First-principles data

With r2SCAN, we obtain for YScCr2B8 in Pmc21 an elastic constant (C44) of 246 GPa, an elastic constant (C55) of 208 GPa and an elastic constant (C66) of 205 GPa.
Calculations on Ho3GaO6 in Cmc21 with r2SCAN yield an elastic constant (C44) of 63.9 GPa, an elastic constant (C55) of 56.1 GPa and an elastic constant (C66) of 54.4 GPa.
Calculations on PrPdSn in Pnma with r2SCAN yield an elastic constant (C44) of 43.8 GPa, an elastic constant (C55) of 36.9 GPa and an elastic constant (C66) of 36.7 GPa.
Calculations on ordered In0.125Ga0.875N in Cm with r2SCAN yield an elastic constant (C11) of 370 GPa, an elastic constant (C12) of 97.3 GPa, an elastic constant (C13) of 98.0 GPa, an elastic constant (C22) of 333 GPa, an elastic constant (C23) of 129 GPa and an elastic constant (C33) of 336 GPa.